DFT results

SevenNet-l3i5 (machine-learned potential) run on Al6C10Hf3Nb3 [P-3m1] finished: unit cell volume = 256.4 Å³, number of formula units Z = 1, volume per atom = 11.65 Å³
r2SCAN meta-GGA run on BaLi2S4Si [I-42m] finished: unit-cell volume (Z = 2) = 352.2 Å³